DFT results

crystal  symmetry  theory  result
ulexite (NaCaB5O6(OH)6·5H2O)  -  DFT-PBE  unit cell volume 701.6 Å³; number of atoms in the cell 80
Mn3NiN  P-4m2, tetragonal  DFT-PBEsol  cell volume (Z = 1) 52.32 Å³